{"compound": "senarmontite (Sb₂O₃)", "method": "r²SCAN+D3(BJ)", "cell volume [Å³]": 1353, "number of formula units Z": 16}
{"compound": "tetragonal RbCdIn₂Cl₅", "space_group": "I4/mcm, No. 140", "method": "r²SCAN+rVV10", "cell volume (36 atoms) [Å³]": 1008}
{"compound": "rhombohedral NaYF₄", "space_group": "R-3m, No. 166", "method": "GGA-PBE", "cell volume (hexagonal axes) [Å³]": 261.7, "number of atoms in the cell": 18}
{"compound": "yellow InCl", "method": "rev-vdW-DF2", "cell volume [Å³]": 1862, "number of formula units Z": 32}
{"compound": "monoclinic Cd₂Ge₂PAs₃", "space_group": "C2, No. 5", "method": "GGA-PBEsol", "cell volume [Å³]": 387.9, "number of formula units Z": 2, "volume per atom [Å³]": 24.25}
{"compound": "tetragonal ScAg₃GaBi₃", "space_group": "P4mm, No. 99", "method": "r²SCAN+rVV10", "cell volume (Z = 10) [Å³]": 1855}
{"compound": "fcc Sn", "method": "r²SCAN+rVV10", "cell volume (4 atoms) [Å³]": 107.3, "volume per atom [Å³]": 26.83}
{"compound": "orthorhombic ordered BaS₀.₇₅Te₀.₂₅", "space_group": "Pmmm, No. 47", "method": "rev-vdW-DF2", "cell volume [Å³]": 288.1, "number of atoms in the cell": 8}
{"compound": "trigonal CsInMo₂O₈", "space_group": "P-3m1, No. 164", "method": "r²SCAN", "cell volume [Å³]": 242.8, "number of formula units Z": 1}
{"compound": "orthorhombic LaEuPd₆Au₄", "space_group": "Immm, No. 71", "method": "MACE-MPA-0 (machine-learned potential)", "cell volume (Z = 2) [Å³]": 478.8}
{"compound": "rock-salt ThC", "space_group": "Fm-3m, No. 225", "method": "r²SCAN", "cell volume [Å³]": 154.3, "number of formula units Z": 4, "volume per atom [Å³]": 19.29}
{"compound": "tetragonal SrMg₂PbGe", "space_group": "I4mm, No. 107", "method": "GGA-PBEsol", "cell volume (Z = 6) [Å³]": 778.7, "volume per atom [Å³]": 25.96}
{"compound": "trigonal BiTeI", "space_group": "P3m1, No. 156", "method": "r²SCAN0", "cell volume (3 atoms) [Å³]": 119.7}
{"compound": "monoclinic ZnCd₃SSe₂Te", "space_group": "Cm, No. 8", "method": "r²SCAN", "cell volume [Å³]": 443.1, "number of formula units Z": 2}
{"compound": "monoclinic Sn₄SSeTe₂", "space_group": "P2/m, No. 10", "method": "GGA-PBE", "cell volume [Å³]": 235.9, "number of formula units Z": 1, "volume per atom [Å³]": 29.49}
{"compound": "monoclinic LiSn₂O₃(OH)₃", "space_group": "Cm, No. 8", "method": "r²SCAN+rVV10", "cell volume [Å³]": 239.8, "number of formula units Z": 2}
{"compound": "wurtzite CdO", "method": "r²SCAN", "cell volume [Å³]": 65.88, "number of atoms in the cell": 4}
{"compound": "trigonal GaB₂NSb₂", "space_group": "P3m1, No. 156", "method": "GGA-PBEsol", "cell volume (6 atoms) [Å³]": 96.81}
{"compound": "Zr6Sb2N", "space_group": "C2/m", "method": "GGA-PBEsol", "cell volume [Å³]": 355.7, "number of formula units Z": 2}
{"compound": "rhombohedral CoIr₃Sb₄S₄", "space_group": "R3, No. 146", "method": "r²SCAN", "cell volume (hexagonal axes) [Å³]": 654.6, "number of formula units Z": 3}
{"compound": "triclinic Li₄SeSO₈", "space_group": "P-1, No. 2", "method": "r²SCAN", "cell volume (Z = 2) [Å³]": 342.1}
{"compound": "tetragonal NiCo₂Al₃", "space_group": "P4/mmm, No. 123", "method": "GGA-PBEsol", "cell volume (Z = 1) [Å³]": 68.51}
{"compound": "trigonal SrPd₃Zn₂", "space_group": "P-3m1, No. 164", "method": "r²SCAN", "cell volume (Z = 1) [Å³]": 113.1}
{"compound": "tetragonal ScBa₂TaO₆", "space_group": "P4/mmm, No. 123", "method": "SevenNet-0 (machine-learned potential)", "cell volume (10 atoms) [Å³]": 144.3, "volume per atom [Å³]": 14.43}